When Ta₅VCoSb (Pmm2) is calculated with rev-vdW-DF2, the net magnetization is 0.19 Bohr magnetons per atom. We ran r2SCAN+U on CsMnCrF₆ (P312) and found that its net magnetization is 0.89 Bohr magnetons per atom. We ran r2SCAN on VPdAu (I4mm) and found that its net magnetization is 0.00 Bohr magnetons per atom. When Mn2Ni4Al3 (I4/mmm) is calculated with r2SCAN, the net magnetization is 0.00 Bohr magnetons per atom. When Mn₆ZnGeN₂ (P4/mmm) is calculated with r2SCAN, the net magnetization is 0.01 Bohr magnetons per atom. We ran r2SCAN on Sc₂As (P4/nmm) and found that its net magnetization is 0.11 Bohr magnetons per atom. We ran r2SCAN on Ti₄Rh₂Zn₃ (C2/m) and found that its net magnetization is 0.00 Bohr magnetons per atom. When BiCu₂SbS₄ (P3m1) is calculated with r2SCAN+D4, the net magnetization is 0.00 Bohr magnetons per atom. We ran r2SCAN on CoCu (R-3m) and found that its net magnetization is 0.00 Bohr magnetons per atom. We ran r2SCAN+rVV10 on Cs₂Br₅Cl₁₂ (C2/m) and found that its net magnetization is 0.00 Bohr magnetons per atom. When A15 V₃Pd is calculated with r2SCAN, the net magnetization is 0.00 Bohr magnetons per atom. We ran r2SCAN on CsMn₂SbBr₂ (Cmm2) and found that its net magnetization is 0.27 Bohr magnetons per atom.